First-principles data

orthorhombic Ga4CoY [Pmma, no. 51]
functional: r²SCAN
net spin moment: 0.00 μB per atom

cubic hafnium dodecaboride [Fm-3m, no. 225]
functional: r²SCAN
net spin moment: 0.00 μB per atom

tetragonal TiUPN [P4/nmm, no. 129]
functional: r²SCAN+rVV10
remark: the magnetic order is undecided
net spin moment: 0.34 μB per atom

rhombohedral AlFeBi2O6 [R3, no. 146], +2% biaxial strain in the (0001) plane
functional: PBE+U
remark: not the ground state
net spin moment: 0.50 μB per atom

rhombohedral Nb2Sr3O8 [R-3m, no. 166]
functional: GGA-PBE
net spin moment: 0.00 μB per atom

triclinic ScCO3(OH) [P-1, no. 2]
functional: r²SCAN+D4
net spin moment: 0.00 μB per atom

tetragonal SnThAs2 [P4/mmm, no. 123]
functional: GGA-PBE
net spin moment: 0.00 μB per atom

orthorhombic ordered Rb0.2Li0.8F [Cmcm, no. 63]
functional: r²SCAN0
net spin moment: 0.00 μB per atom

K2PbMgI6 [R3]
functional: r²SCAN+rVV10
net spin moment: 0.00 μB per atom

orthorhombic SiNI [Pca2_1, no. 29]
functional: r²SCAN+rVV10
net spin moment: 0.00 μB per atom

orthorhombic divanadium phosphide [Pnma, no. 62]
functional: r²SCAN
net spin moment: 0.00 μB per atom

cubic Mo3ScC3 [Pm-3m, no. 221]
functional: r²SCAN
net spin moment: 0.00 μB per atom